DFT results

compound, symmetry, functional, remark, result
Al3AgCa3Ge2, P-62m, DFT-r2SCAN, -, net magnetic moment 0.00 μB per formula unit
D019 WCo3, P63/mmc, DFT (LDA), other calculations of this phase find no net moment, total magnetic moment per formula unit 0.58 μB
tetragonal yttrium disilicide, -, DFT-r2SCAN, -, magnetic moment 0.00 μB per formula unit
AuPd6Fe, P4/mmm, DFT-PBE, -, magnetic moment per formula unit 5.05 μB
VLiKF6, P312, DFT-r2SCAN, another spin order may be lower, total spin moment 1.00 μB/formula unit
PdCo2Fe, P4mm, DFT-PBEsol, another spin order may be lower, net moment 6.53 μB/formula unit
K2CaNpSe4, P2/m, r2SCAN+rVV10, -, net magnetic moment per formula unit 3.00 μB
V5Li9Si2O16, P-1, r2SCAN+U, -, net magnetic moment per formula unit 0.00 μB
AgCo, P-6m2, DFT-PBE, another spin order may be lower, net moment per formula unit 1.74 μB
AlGaLi2O4, R3m, DFT-r2SCAN, -, net moment 0.00 μB/formula unit
Hf3VCN3, Amm2, DFT-PBE, another spin order may be lower, magnetic moment 0.96 μB per formula unit
GaPtSr2, R3m, DFT-r2SCAN, -, total magnetic moment 0.00 μB/formula unit
Zr6N, P-31m, DFT-r2SCAN, -, magnetic moment 0.00 μB per formula unit
WScN3, R3c, r2SCANh, -, net magnetic moment 0.00 μB/formula unit
BiDyBr6, R3, r2SCAN+rVV10, 4f moments left out, total spin moment 0.00 μB/formula unit
HgEu2SeTe2, I4/mmm, DFT-PBEsol, another spin order may be lower, total magnetic moment per formula unit 13.38 μB
PbPtLu, F-43m, DFT-r2SCAN, -, net magnetic moment 0.00 μB/formula unit
PdFeRbF6, Pnma, r2SCAN+U, -, total spin moment 3.00 μB per formula unit
SnPu3Na3Se8, R-3m, r2SCAN+rVV10, -, magnetic moment 14.75 μB per formula unit
CuGaCr2Se6, R3, DFT-PBE, another spin order may be lower, magnetic moment 4.34 μB per formula unit
Ge2MoO6, I4_1md, r2SCAN+U, -, net moment per formula unit 0.00 μB
AgZn6AlTe2S6, Cm, DFT-r2SCAN, -, net moment 0.00 μB per formula unit
ZnNiMn2, P4mm, DFT-r2SCAN, -, total spin moment 0.00 μB per formula unit
Pb5Bi2S8, Cmcm, r2SCAN+rVV10, -, magnetic moment per formula unit 0.00 μB
In2Pt3Hf3Sb, Imm2, DFT-r2SCAN, -, total magnetic moment 0.00 μB/formula unit
Ca2PdCuAs2, P-6m2, DFT-r2SCAN, -, magnetic moment per formula unit 0.00 μB
AlNi8B15O32, P1, r2SCAN+U, -, net moment 0.00 μB per formula unit
NpBi, Fm-3m, DFT-PBE, -, total magnetic moment 4.0 μB/formula unit
VPdGe2, P21/m, DFT-r2SCAN, -, net moment per formula unit 0.00 μB
BiHgSr, P-6m2, DFT-r2SCAN, -, magnetic moment per formula unit 0.00 μB
Ti6NiPd, Pm-3, DFT-PBEsol, -, total spin moment 0.00 μB per formula unit
GaInCuAgTe4, I-4, HSE06+D3, -, net magnetic moment per formula unit 0.00 μB